First-principles data

Sn in Si(001) (strain +4%, Δμ_Br = −0.7 eV) by r2SCAN meta-GGA -> surface energy 0.991 J/m², clearing potential -1.12 eV, mean surface stress 0.125 N/m, distance to a phase boundary 0.37 eV
monoclinic Al₅Cu₂Ni₂Ir [Cm, monoclinic], -2% biaxial strain in the (001) plane by DFT (PBE) -> lattice constant a 11.80 Å, lattice constant b 3.953 Å, lattice constant c 6.836 Å, density 6.988 g/cm³, mean distance to the nearest neighbour 2.441 Å, shortest distance from Al to its first shell of neighbours 2.357 Å
w-boron nitride [P6₃mc, hexagonal], at 8 GPa by DFT (PBEsol) -> bulk modulus 416 GPa; vs measured: BN (wurtzite, P63mc) at ambient pressure: bulk modulus = 400 GPa (300 K)
Ni10O11 [C2/m] by r2SCAN+U -> density 6.03 g/cm³
monoclinic Ir₂NbB₂ [Cc, monoclinic], no spin by DFT (PBE) -> volume 12 Å³/atom
BiMnO3 [R3c] by r2SCAN meta-GGA -> largest atomic moment 3.42 μB, magnetisation 0.76 T, size of the spin polarisation at Fermi level 100 %; vs measured: BiMnO3 (monoclinic perovskite, C2): ordered moment = 3.2 μB (for Mn, 20 K, neutron powder diffraction); BiMnO3 (monoclinic perovskite, C2/c): saturation moment per atom = 0.72 μB
In₄Se₃S, isolated sheet, +1.6% biaxial strain in its plane by HSE06@PBE (remark: doubtful) -> ionization energy 6.3 eV
LiEuAs [Pnma] by r2SCAN meta-GGA -> density 5.91 g/cm³, cohesive energy 3.42 eV/atom, states at Fermi level 0.13 per eV per atom